First-principles data

crystal & space group & method & result \\
\hline
Au1 Cu1 O2 & P$\bar{3}$m1 & MACE-MPA-0 (machine-learned potential) & unit cell volume 47.87 Å³; number of atoms in the cell 4 \\
Ba2CaMoO6 & Fm-3m & DFT-r2SCAN & unit cell volume 590.8 Å³; number of formula units Z 4 \\